Computed values

Compound; Symmetry; Theory; Unit cell volume [Å³]; Number of formula units Z
In5Ga3; Fmmm; r2SCAN+D3(BJ); 728.7; 4